DFT results

1. F-43m ZnS(110) on R-3m GeSb2Te4(0001): r2SCAN+rVV10 with HSE06 band edges hole barrier from ZnS into GeSb2Te4 -1.88 eV
2. ZnTe (110) on AuBr (001): r2SCAN+rVV10 with HSE06 band edges hole barrier from ZnTe into AuBr 0.580 eV, electron barrier from AuBr into ZnTe 0.111 eV
3. KPrTe2 (10-14) on InGaAs2 (112) [zincblende (110)]: r2SCAN+rVV10 with HSE06 band edges (remark: 4f levels left out) hole barrier from KPrTe2 into InGaAs2 -0.47 eV, electron barrier from InGaAs2 into KPrTe2 0.57 eV
4. TlAgTe (100) on CdAs2 (100): r2SCAN+rVV10 with HSE06 band edges hole barrier from TlAgTe into CdAs2 -0.0218 eV, electron barrier from CdAs2 into TlAgTe -0.0518 eV